Calculated properties

Within r²SCAN+U, rubidium cobalt oxide (RbCoO2) (I-42d) is found to have a ρ of 4.56 g cm⁻³. When RbCoO2 (orthorhombic, Pbca) is measured, the density is 4.46 g/cm³ (powder, directly measured, not X-ray density).
PtBe intermetallic (Pm-3m) was studied in r²SCAN+rVV10, where its ρ equals 15.07 g cm⁻³, its decomposition energy ΔE_d (compound minus competing phases) equals -27 meV per atom, its cohesive energy E_c equals 5.76 eV per atom and its density of states at the Fermi energy equals 0.40 per eV per atom.
Within r²SCAN+rVV10, NaCuF4 (Cmc21) is found to have a ρ of 3.73 g cm⁻³, a decomposition energy ΔE_d (compound minus competing phases) of -1 meV per atom and a cohesive energy E_c of 3.65 eV per atom.
Within DFT-PBE, Co2FeInSe4 (I212121) is found to have a ρ of 5.55 g cm⁻³, a decomposition energy ΔE_d (compound minus competing phases) of 194 meV per atom, a cohesive energy E_c of 3.62 eV per atom and a density of states at the Fermi energy of 0.77 per eV per atom.
Ba2AlNbO6 (barium aluminum niobate) (P-3m1) was studied in DFT-r2SCAN, where its ρ equals 6.20 g cm⁻³, its decomposition energy ΔE_d (compound minus competing phases) equals 15 meV per atom and its cohesive energy E_c equals 6.34 eV per atom.
TlAsF6 (thallium(I) hexafluoroarsenate) (Fm-3m) was studied in DFT-r2SCAN, where its ρ equals 3.51 g cm⁻³, its decomposition energy ΔE_d (compound minus competing phases) equals 42 meV per atom and its cohesive energy E_c equals 3.57 eV per atom.
magnesium titanium cobalt boride (MgTiCo4B4) (P4/mmm) was studied in DFT-r2SCAN, where its ρ equals 6.14 g cm⁻³, its decomposition energy ΔE_d (compound minus competing phases) equals 100 meV per atom, its cohesive energy E_c equals 5.36 eV per atom and its density of states at the Fermi energy equals 0.46 per eV per atom.
RbAuBr3 (C2/m) was studied in r²SCAN+rVV10, where its ρ equals 5.35 g cm⁻³, its decomposition energy ΔE_d (compound minus competing phases) equals -6 meV per atom and its cohesive energy E_c equals 2.78 eV per atom.
yttrium titanium germanide (YTiGe) (P4/nmm) was studied in DFT-r2SCAN, where its ρ equals 5.50 g cm⁻³, its decomposition energy ΔE_d (compound minus competing phases) equals -51 meV per atom, its cohesive energy E_c equals 5.04 eV per atom and its density of states at the Fermi energy equals 0.37 per eV per atom.
Within DFT-r2SCAN, rubidium lithium iron sulfide (Rb2LiFe2S4) (C2/m) is found to have a ρ of 3.27 g cm⁻³, a decomposition energy ΔE_d (compound minus competing phases) of 3 meV per atom and a cohesive energy E_c of 3.80 eV per atom.
KRuO3 (R-3) was studied in r²SCAN+rVV10, where its ρ equals 4.37 g cm⁻³ and its cohesive energy E_c equals 4.60 eV per atom.
hexagonal strontium nickelate (P63/mmc) was studied in DFT-r2SCAN, where its ρ equals 5.44 g cm⁻³ and its cohesive energy E_c equals 4.93 eV per atom.